DFT-r2SCAN gives Y4ZrRh3 (space group I4/mcm) a 4d orbital population per Y atom (occupied states) of 2.0, an occupied Y 4d band centre relative to E$_F$ of -2.24 eV, a 4d orbital population per Zr atom (occupied states) of 3.0, an occupied Zr 4d band centre relative to E$_F$ of -2.20 eV, a 4d orbital population per Rh atom (occupied states) of 8.4 and an occupied Rh 4d band centre relative to E$_F$ of -2.73 eV. GFN1-xTB (tight binding) predicts that In2AlGa3P6 (space group Cm) has a ΔE$_{mix}$ vs. C2/m InGa$_2$P$_3$ and C2/m InAl$_2$P$_3$ of -2.477 meV per atom. r²SCAN+U gives sodium iron oxide (Na$_3$Fe$_2$O$_6$) (space group C2) a b-axis hole mass m$_h$,b of 5.1 m_0, a hole effective mass at 2° from the normal to the bc plane of 11 m_0 and a hole eff. mass (2° from c) of 16 m_0. HSEsol gives a 2D sheet of ZrSeHI a theoretical minimum direct band gap of 2.609 eV. r²SCAN+rVV10 gives Zr$_2$ON$_2$(20-1) surface (space group C2/m) a surface ionization potential (IP) of 6.2 eV. DFT-r2SCAN predicts that the Mössbauer hyperfine parameters of 155Gd in gadolinium rhodium carbide (Gd$_8$Rh$_5$C$_{12}$) (space group C2/m) has an average Mössbauer isomer shift (IS) referenced to a source in a matrix of SmPd$_3$ of 0.47 mm/s. perturbation theory (r²SCAN) gives chalcopyrite silver gallium telluride an ε$_{inf}$ specified in the AMSET settings of 10.0. DFT-r2SCAN predicts that the Fe-Ir compound FeIr$_5$ (space group P4/mmm) (remark: metallic, and in good metals electrons carry most of the heat) has a Pugh's ductility index (B/G) of 1.64, a longitudinal wave speed c$_L$ of 5.39 km/s, a S-wave velocity V$_S$ of 3.13 km/s, an average sound velocity of 3.47 km/s, a Debye temperature θ$_D$ of 430 K and a κ$_{ph}$,min of 1.1 W/(m K).